compound & space group & theory & result \\
\hline
In3 N2 P1 & P3m1 & HISS & unit-cell volume (12 atoms) 216.4 Å³ \\
BaCo2Ga2 & I4/mmm & DFT-r2SCAN & unit-cell volume 207.7 Å³; number of atoms in the cell 10 \\